| formula | symmetry | functional | result |
|---|---|---|---|
| ZrNb2Si2C5 | R3m, No. 160 | r2SCAN | volume of the unit cell (hexagonal axes) 393.7 Å³; number of atoms in the cell 30; volume per atom 13.12 Å³ |
| Ca2HfSnO6 | Fm-3m, No. 225 | PBE | unit cell volume (40 atoms) 544.8 Å³ |
| TaMoSi3C5 | P3m1 | PET-OMat-S (machine-learned potential) | cell volume (Z = 1) 117.1 Å³ |
| IrPdGe | P4/nmm, No. 129 | PBE | unit-cell volume (6 atoms) 96.41 Å³ |
| NaLi2Cl3 | P42/mnm, No. 136 | r2SCAN | unit cell volume (24 atoms) 574.3 Å³ |
| Zr19N20 | I4/m | r2SCAN | unit cell volume (78 atoms) 958.6 Å³; volume per atom 12.29 Å³ |
| Cd2ZnS3 | Cc, No. 9 | r²SCAN+rVV10 | unit cell volume (24 atoms) 550.8 Å³ |
| Nb3MoSi8 | P2/m, No. 10 | PET-OMAD-S (machine-learned potential) | cell volume (Z = 1) 169.7 Å³ |
| CaCd2As2 | P-3m1, No. 164 | PET-OMAD-S (machine-learned potential) | cell volume V (Z = 1) 117.3 Å³ |
| Li3VCl6 | C2, No. 5 | r²SCAN+U | volume of the unit cell 401.8 Å³; number of formula units Z 2 |
| RbLaSe2 | R-3m, No. 166 | LDA | conventional cell volume (hexagonal axes, 12 atoms) 382.8 Å³; volume per atom 31.90 Å³ |
| CrP4 | Immm | PET-OMat-S (machine-learned potential) | cell volume V 177.9 Å³; number of formula units Z 2 |